First-principles data

Ti3Mo2C2N3 (space group R3m) / DFT-PBEsol / cell volume V (hexagonal axes, Z = 3): 291.6 Å³
Li2CrVO4 (space group P2/m) / r2SCAN+U / cell volume V (8 atoms): 70.72 Å³
Mn2TiSe4 (space group Cm) / DFT-r2SCAN / cell volume V (Z = 2): 295.3 Å³
Ag3In3PbSb (space group Pm) / DFT-PBE / cell volume V (Z = 1): 203.1 Å³
CuAlGe (space group F-43m) / DFT (LDA) / cell volume V: 191.9 Å³ / number of atoms in the cell: 12 / volume per atom: 15.99 Å³
Ti2S3Se (space group Pm) / r2SCAN+D3(BJ) / cell volume V: 118.8 Å³ / number of formula units Z: 1
RuAgBi2O6 (space group R3) / HSEsol (remark: doubtful) / cell volume V (hexagonal axes, 30 atoms): 408.8 Å³ / volume per atom: 13.63 Å³
C14H12F4Br2N2 (space group P21/c) / PET-MAD-S 1.6+D3(BJ) (machine-learned potential) / cell volume V (68 atoms): 742.9 Å³
Au2ZnSnSeTe3 (space group Cm) / DFT-r2SCAN / cell volume V: 482.4 Å³ / number of formula units Z: 2
Pd2In2Ga (space group P-3m1) / DFT-r2SCAN / cell volume V: 92.95 Å³ / number of atoms in the cell: 5
Sr4ZrTi3O12 (space group Pmmm) / rigid-ion Morse (force field) / cell volume V: 253.4 Å³ / number of formula units Z: 1
HfRhIrSn (space group F-43m) / DFT-HSE06 / cell volume V: 270.4 Å³ / number of formula units Z: 4
SrI2 (space group P2_1/c) / vdW-DF3-opt2 / cell volume V (Z = 4): 487.3 Å³
HgFeV3O10 (space group C2/m) / PBE+U / cell volume V: 843.6 Å³ / number of atoms in the cell: 60
BaPaUO6 (space group P2_12_12_1) / r2SCAN+U / cell volume V (36 atoms): 617.4 Å³
Cs2CuAuCl6 (space group I4/mmm) / DFT-HSE06 / cell volume V (Z = 2): 617.8 Å³